With HSE06, we obtain for a complex of gallium-site boron and hydrogen in an interstitial position (B$_\text{Ga}$–H$_\text{i}$) in α-GaN a total magnetisation (charge state +1) of 0 μ_B.
With HSE06, we obtain for a complex of indium-site zinc and indium-site zinc (ZnIn–ZnIn) in bixbyite In$_2$O$_3$ (remark: the host may rearrange around Zn_In–Zn_In(+1)) a total magnetisation (charge state +1) of 1 μ_B.
With HSE06, we obtain for a complex of oxygen-site chlorine and hydrogen in an interstitial position (Cl$_\text{O}$–H$_\text{i}$) in beta-Ga$_2$O$_3$ a total magnetisation (charge state +2) of 0 μ_B and a total magnetisation (charge state 0) of 0 μ_B.
With HSE06, we obtain for a complex of phosphorus-site selenium and indium-site zinc (SeP–ZnIn) in zinc-blende InP a total magnetisation (charge state 0) of 0 μ_B.
Calculations on a complex of an arsenic substitutional and an antimony substitutional (AsSi–SbSi) in diamond cubic Si [Fd$\bar{3}$m, No. 227] with HSE06 yield a total magnetisation (charge state +2) of 0 μ_B, a total magnetisation (charge state +1) of 1 μ_B and a total magnetisation (charge state 0) of 0 μ_B.
With HSE06, we obtain for Lu on Hf's site in HfO2 [Pca21] a total magnetisation (charge state 0) of 1 μ_B and a total magnetisation (charge state -1) of 0 μ_B.
With HSE06, we obtain for a complex of oxygen-site fluorine and an oxygen vacancy (FO–VO) in rhombohedral perovskite LaAlO$_3$ a total magnetisation (charge state +3) of 0 μ_B, a total magnetisation (charge state +2) of 1 μ_B and a total magnetisation (charge state +1) of 0 μ_B.
With HSE06, we obtain for a complex of lanthanum-site germanium and lanthanum-site zirconium (GeLa–ZrLa) in A-type La$_2$O$_3$ a total magnetisation (charge state +2) of 0 μ_B and a total magnetisation (charge state -2) of 0 μ_B.
With HSE06, we obtain for a sulfur substitutional (SC) in C [Fd$\bar{3}$m, No. 227] a total magnetisation (charge state +2) of 0 μ_B, a total magnetisation (charge state +1) of 1 μ_B, a total magnetisation (charge state 0) of 0 μ_B and a total magnetisation (charge state -1) of 1 μ_B.
With HSE06, we obtain for F on O's site next to Ga on Zr's site in monoclinic ZrO2 [P21/c] (remark: the host may rearrange around F_O–Ga_Zr(+2)) a total magnetisation (charge state +2) of 2 μ_B.
With HSE06, we obtain for a complex of silicon-site phosphorus and interstitial carbon (P$_\text{Si}$–C$_\text{i}$) in 4H-SiC [P6$_3$mc, No. 186] a total magnetisation (charge state +3) of 0 μ_B, a total magnetisation (charge state +2) of 1 μ_B, a total magnetisation (charge state 0) of 1 μ_B and a total magnetisation (charge state -1) of 0 μ_B.
With HSE06, we obtain for a nitrogen-on-oxygen antisite (NO) in sinoite (Si$_2$N$_2$O) a total magnetisation (charge state +1) of 2 μ_B, a total magnetisation (charge state 0) of 1 μ_B and a total magnetisation (charge state -1) of 0 μ_B.
With HSE06, we obtain for a nitrogen–silicon divacancy (VN–VSi) in β-Si$_3$N$_4$ (remark: another spin is within 0.1 eV) a total magnetisation (charge state +2) of 3 μ_B.
Calculations on a sulfur divacancy (VS–VS) in 2H-WS$_2$ with HSE06 yield a total magnetisation (charge state 0) of 0 μ_B and a total magnetisation (charge state -1) of 1 μ_B.
With HSE06, we obtain for a complex of oxygen-site carbon and silicon-site magnesium (CO–MgSi) in alpha-quartz SiO$_2$ [P3$_2$21, No. 154] (remark: another spin is within 0.1 eV) a total magnetisation (charge state 0) of 2 μ_B.
Calculations on a complex of indium-site silicon and an arsenic vacancy (SiIn–VAs) in CuAu-type In$_{0.5}$Ga$_{0.5}$As (ordered alloy phase) with HSE06 yield a total magnetisation (charge state +2) of 0 μ_B.
With HSE06, we obtain for W on Hf's site next to Y on Zr's site in HfZrO4 [Pc] (an ordered alloy) (remark: some electrons of W_Hf–Y_Zr(-7) may be the host's own; W_Hf–Y_Zr(-7) may not be converged) a total magnetisation (charge state -7) of 0 μ_B.
Calculations on a complex of zinc-site aluminum and a selenium vacancy (AlZn–VSe) in zinc-blende ZnSe with HSE06 (remark: the host may rearrange around Al_Zn–v_Se(-1)) yield a total magnetisation (charge state -1) of 0 μ_B.
Calculations on a complex of oxygen-site fluorine and oxygen-site fluorine (FO–FO) in wurtzite BeO with HSE06 (remark: F_O–F_O(-4) may not be converged; the host may rearrange around F_O–F_O(-4)) yield a total magnetisation (charge state -4) of 0 μ_B.
With HSE06, we obtain for interstitial H in zinc-blende AlAs [F-43m] a total magnetisation (charge state +1) of 0 μ_B and a total magnetisation (charge state -1) of 0 μ_B.
With HSE06, we obtain for a complex of boron-site carbon and a nitrogen vacancy (CB–VN) in c-BN (remark: C_B–v_N(-2) can rearrange into a lower defect; the host may rearrange around C_B–v_N(-2); C_B–v_N can rearrange into a lower defect) a total magnetisation (charge state -2) of 0 μ_B.
With HSE06, we obtain for a complex of aluminum-site carbon and aluminum-site yttrium (CAl–YAl) in α-Al$_2$O$_3$ [R$\bar{3}$c, No. 167] (remark: C_Al–Y_Al(-5) can rearrange into a lower defect; C_Al–Y_Al(-5) has rearranged away from the named sites; the host may rearrange around C_Al–Y_Al(-5); C_Al–Y_Al(-5) may not be converged) a total magnetisation (charge state -5) of 0 μ_B.
With HSE06, we obtain for a complex of yttrium-site aluminum and oxygen-site nitrogen (AlY–NO) in cubic Y$_2$O$_3$ [Ia$\bar{3}$, No. 206] a total magnetisation (charge state +4) of 1 μ_B, a total magnetisation (charge state +3) of 0 μ_B, a total magnetisation (charge state +2) of 1 μ_B, a total magnetisation (charge state 0) of 1 μ_B and a total magnetisation (charge state -1) of 0 μ_B.
With HSE06, we obtain for a complex of a titanium vacancy and hydrogen in an interstitial position (V$_\text{Ti}$–H$_\text{i}$) in anatase TiO$_2$ a total magnetisation (charge state -3) of 0 μ_B.